Calculated properties

1. monoclinic YSO [No. 8]: PBEsol cell volume (Z = 4) 214.5 Å³
2. CsCl-type RuSc: PET-MAD-S 1.6 (machine-learned potential) cell volume 32.61 Å³, number of atoms in the cell 2
3. SrLaGa2 [Amm2]: PBEsol cell volume (8 atoms) 225.4 Å³
4. hexagonal Bi2AuTi6 [No. 189]: r2SCAN cell volume (Z = 1) 173.5 Å³, volume per atom 19.28 Å³
5. MgYZn2Ga [I-4m2]: LDA cell volume 181.0 Å³, number of formula units Z 2, volume per atom 18.10 Å³
6. trigonal HgCd5S2Te4 [No. 156]: Stillinger-Weber (force field) cell volume 368.0 Å³, number of formula units Z 1
7. orthorhombic Al2CuZnPd4 [No. 65]: HISS cell volume (Z = 2) 221.4 Å³
8. orthorhombic Ta3Si [No. 62]: r2SCAN cell volume 269.6 Å³, number of atoms in the cell 16
9. tetragonal Hg4AgBa2Sb3 [No. 115]: PBEsol cell volume 289.0 Å³, number of atoms in the cell 10
10. monoclinic La2C2Te [No. 15]: r2SCAN cell volume (20 atoms) 480.4 Å³
11. tetragonal Ga3Ru2Ni4Ta3 [No. 139]: r2SCAN cell volume (Z = 2) 325.7 Å³, volume per atom 13.57 Å³
12. tetragonal FeBiTlO3Cl [No. 129]: r2SCAN+U cell volume (Z = 2) 247.0 Å³
13. Mn3Co3Ga2N2 [Pmmm]: PET-OMat-S (machine-learned potential) cell volume 106.3 Å³, number of formula units Z 1
14. Sc2InAlO6 [Cm]: PBEsol cell volume (20 atoms) 247.0 Å³
15. orthorhombic Bi2CsCl8 [No. 65]: r2SCAN+rVV10 cell volume (22 atoms) 623.9 Å³, volume per atom 28.36 Å³
16. monoclinic Al4Sc3YGe4 [No. 8]: PBEsol cell volume 436.0 Å³, number of atoms in the cell 24
17. zinc-blende gallium(III) nitride: SevenNet-l3i5+D3(BJ) (machine-learned potential) cell volume 92.22 Å³, number of atoms in the cell 8
18. tetragonal ZnPt6V [No. 123]: r2SCAN cell volume (Z = 1) 117.8 Å³
19. hexagonal AgSrAs [No. 194]: r2SCAN cell volume (6 atoms) 149.4 Å³
20. Sc2Zr2O7 [Fd-3m]: HSE06 cell volume 1056 Å³, number of formula units Z 8
21. cubic Cu4YMg [No. 216]: r2SCAN cell volume (Z = 4) 368.3 Å³, volume per atom 15.35 Å³
22. orthorhombic Co4Ba2Si5 [No. 63]: r2SCAN cell volume 731.7 Å³, number of atoms in the cell 44
23. tetragonal Pt9TiSc2 [No. 123]: r2SCAN cell volume 186.0 Å³, number of formula units Z 1
24. triclinic tantalum trifluoride [No. 2]: r2SCAN+rVV10 cell volume 475.2 Å³, number of atoms in the cell 32, volume per atom 14.85 Å³